Simulation summary

According to PBEsol, GaHgSbTe (space group #160) has a cell volume (hexagonal axes, 12 atoms) of 375.9 Å³.
At the r2SCAN level, Fe₂MnB₄ (space group #71) shows a cell volume of 110.9 Å³ and a number of formula units Z of 2.
According to r2SCAN, MnPt7 (space group Fm-3m) has a unit cell volume of 485.4 Å³ and a number of formula units Z of 4.
At the PBEsol level, In₂Zn₃Te₂ (space group #166) shows a unit-cell volume (hexagonal axes) of 456.8 Å³ and a number of formula units Z of 3.
At the PBE level, Ag3In3SnSb (space group Pm) shows a volume of the unit cell (Z = 1) of 198.3 Å³.
At the r2SCAN level, AgIn5 (space group P4/mmm) shows a volume of the conventional unit cell (6 atoms) of 146.1 Å³.
According to r2SCAN, AlCuNiZr (space group #187) has a cell volume (Z = 2) of 119.0 Å³ and a volume per atom of 14.87 Å³.
At the PBEsol level, hexagonal cadmium monosulfide shows a volume of the unit cell (4 atoms) of 98.80 Å³.
According to r2SCAN, In₂Ag₃Ba₂ (space group #63) has a volume of the conventional unit cell (28 atoms) of 808.6 Å³ and a volume per atom of 28.88 Å³.
According to SevenNet-l3i5 (machine-learned potential), Mn₂SrSb₂ (space group #164) (remark: not the ground state) has a cell volume V of 142.5 Å³ and a number of formula units Z of 1.
At the PBE level, layered perovskite SRO214 shows a volume of the conventional unit cell (14 atoms) of 194.7 Å³.
According to r2SCAN, Ti4InC2S (space group P-6m2) has a unit cell volume of 110.5 Å³ and a number of formula units Z of 1.
At the PBE level, rocksalt hafnium(IV) carbide (space group #225) shows a cell volume V (8 atoms) of 100.4 Å³.
According to PET-OMAD-S (machine-learned potential), Ga₂In₃P₄Sb (space group #160) has a unit cell volume (hexagonal axes, 30 atoms) of 743.9 Å³ and a volume per atom of 24.80 Å³.
According to r2SCAN+SOC, NaCl-type gallium(III) antimonide has a cell volume (Z = 4) of 189.4 Å³ and a volume per atom of 23.68 Å³.
According to HISS, InGaSb2 (space group P4/nmm) has a cell volume V of 207.9 Å³ and a number of formula units Z of 2.
At the r2SCAN+rVV10 level, PbBa₄At₄ (space group #12) shows a conventional cell volume of 908.8 Å³, a number of formula units Z of 2 and a volume per atom of 50.49 Å³.
At the PBEsol level, TiCo4Ge3 (space group I4/mmm) shows a unit cell volume of 190.5 Å³ and a number of atoms in the cell of 16.
According to PBE+D3, MgB₂C₂ (space group #164) has a conventional cell volume of 36.90 Å³, a number of atoms in the cell of 5 and a volume per atom of 7.380 Å³.
At the r2SCAN+D3(BJ) level, SnCu₂GeO₆ (space group #25) (remark: not the ground state) shows a cell volume of 118.8 Å³ and a number of atoms in the cell of 10.
According to r2SCAN, Li2BeSiO4 (space group Pc) has a cell volume V (16 atoms) of 140.5 Å³.
At the SevenNet-0 (machine-learned potential) level, Eu₂Cs₂AsSb (space group #99) (remark: doubtful: it relaxed to a cell whose proportions differ from the given one's by over 8%) shows a unit cell volume of 257.9 Å³, a number of atoms in the cell of 6 and a volume per atom of 42.99 Å³.
According to r2SCAN+SOC, CdAg₂GeS₂Te₂ (space group #42) has a cell volume (32 atoms) of 875.4 Å³ and a volume per atom of 27.36 Å³.
At the PBEsol level, ZrVTi2Si4 (space group Pmmm) shows a volume of the conventional unit cell of 117.0 Å³, a number of atoms in the cell of 8 and a volume per atom of 14.62 Å³.
At the PBEsol level, Pd₇Te (space group #225) shows a volume of the conventional unit cell (Z = 4) of 489.0 Å³ and a volume per atom of 15.28 Å³.
At the LDA+U level, BiPtDy (space group #216) shows a unit cell volume of 288.8 Å³, a number of atoms in the cell of 12 and a volume per atom of 24.07 Å³.
According to PBEsol, ScCsS₂ (space group #160) has a volume of the unit cell (hexagonal axes, 12 atoms) of 299.1 Å³.
According to PET-MAD-S 1.6 (machine-learned potential), Ga2NP (space group P3m1) has a conventional cell volume (4 atoms) of 62.33 Å³.
At the rVV10 level, Tl₄O₄Cl₂IBr (space group #42) shows a unit cell volume of 1132 Å³ and a number of formula units Z of 4.
According to PBEsol, Nb₂Te₅ (space group #65) has a volume of the unit cell of 476.7 Å³, a number of atoms in the cell of 14 and a volume per atom of 34.05 Å³.
At the r2SCAN level, Ga₂BP₃ (space group #44) shows a unit-cell volume of 204.7 Å³ and a number of atoms in the cell of 12.
At the r2SCAN+rVV10 level, Tl₅Rb₂Br₇ (space group #71) shows a cell volume V of 2225 Å³ and a number of atoms in the cell of 56.